Simulation summary

[r2SCAN meta-GGA] MgB2O4 [C2/c, No. 15], 300 K: median speed (heat carriers along the best direction) = 4.8 km/s, median lifetime (heat carriers along the best direction) = 5.5 ps
[r2SCAN meta-GGA] RbNa5Be8O11 [P-1, No. 2], 300 K: median speed (heat carriers along the best direction) = 1.4 km/s, median lifetime (heat carriers along the best direction) = 0.59 ps
[r2SCAN meta-GGA] KBS2O8 [P4/ncc, No. 130], 600 K: median speed (heat carriers along the worst direction) = 1.8 km/s, median lifetime (heat carriers along the worst direction) = 2.5 ps
[r2SCAN+rVV10] CuPt3O8 [R-3m], at 300 K: median speed (heat carriers along the worst direction) = 1.2 km/s, median lifetime (heat carriers along the worst direction) = 61 ps
[r2SCAN meta-GGA] Sr2YCu2AlO7 [Ima2], at 300 K: median speed (heat carriers along the best direction) = 2.2 km/s, median lifetime (heat carriers along the best direction) = 2.4 ps
[r2SCAN+rVV10] VSb2Se4 [C2/m, No. 12], 300 K: median speed (heat carriers along the best direction) = 1.5 km/s, median lifetime (heat carriers along the best direction) = 9.4 ps
[r2SCAN+rVV10] orthorhombic PdSe2, 300 K: median speed (heat carriers along the worst direction) = 0.96 km/s, median lifetime (heat carriers along the worst direction) = 44 ps
[r2SCAN meta-GGA] Ag6CrSiO8 [I41/amd, No. 141], 300 K: median speed (heat carriers) = 1.7 km/s, median lifetime (heat carriers) = 4.5 ps
[r2SCAN meta-GGA] SrRhRuO6 [P312, No. 149], 600 K: median speed (heat carriers along the worst direction) = 1.7 km/s, median lifetime (heat carriers along the worst direction) = 4.3 ps
[r2SCAN+rVV10] ordered W0.5Mo0.5Se2 [P-3m1, No. 164], 600 K: median speed (heat carriers along the worst direction) = 1.5 km/s, median lifetime (heat carriers along the worst direction) = 84 ps
[r2SCAN meta-GGA] SnO(SeO3) [Ima2, No. 46], 300 K: median speed (heat carriers) = 2.3 km/s
[r2SCAN+rVV10] ZrSe3 [P21/m, No. 11], 300 K: median speed (heat carriers along the best direction) = 2.0 km/s, median lifetime (heat carriers along the best direction) = 13 ps
[r2SCAN+U+rVV10] NiSO4 [P21/m, No. 11], 300 K: median speed (heat carriers along the best direction) = 2.7 km/s, median lifetime (heat carriers along the best direction) = 6.4 ps
[r2SCAN+rVV10] ordered Hf0.5Ti0.5S2 [P2/m, No. 10], 300 K: median speed (heat carriers along the worst direction) = 1.8 km/s, median lifetime (heat carriers along the worst direction) = 68 ps
[r2SCAN+rVV10] K2NiVS4 [Fddd, No. 70], 300 K: median speed (heat carriers along the worst direction) = 1.4 km/s, median lifetime (heat carriers along the worst direction) = 5.6 ps
[r2SCAN+rVV10] YPaS4 [C2/m, No. 12], 300 K: median speed (heat carriers along the worst direction) = 1.4 km/s, median lifetime (heat carriers along the worst direction) = 37 ps
[r2SCAN meta-GGA] AgCrZrS4 [P2/m, No. 10], 300 K: median speed (heat carriers along the best direction) = 2.4 km/s, median lifetime (heat carriers along the best direction) = 1.2 ps
[r2SCAN meta-GGA] MgB2C2 [Cmce, No. 64], 600 K: median speed (heat carriers along the worst direction) = 4.6 km/s, median lifetime (heat carriers along the worst direction) = 3.4 ps
[r2SCAN+rVV10] Ge2TeSe [R3m], at 300 K: median speed (heat carriers along the worst direction) = 0.87 km/s, median lifetime (heat carriers along the worst direction) = 14 ps
[r2SCAN meta-GGA] TaSbO5 [C2/c, No. 15], 300 K: median speed (heat carriers along the worst direction) = 1.7 km/s, median lifetime (heat carriers along the worst direction) = 0.91 ps
[r2SCAN+rVV10] YInSe3 [R3m], at 600 K: median speed (heat carriers along the worst direction) = 1.2 km/s, median lifetime (heat carriers along the worst direction) = 22 ps
[r2SCAN meta-GGA] beta-Si3N4 [P63/m, No. 176], 300 K: median speed (heat carriers along the worst direction) = 4.5 km/s, median lifetime (heat carriers along the worst direction) = 59 ps
[r2SCAN meta-GGA] CaRu2O6 [P-31m, No. 162], 300 K: median speed (heat carriers along the worst direction) = 1.6 km/s, median lifetime (heat carriers along the worst direction) = 13 ps
[r2SCAN+rVV10] K2NaBP2 [C2/m], at 300 K: median speed (heat carriers) = 2.1 km/s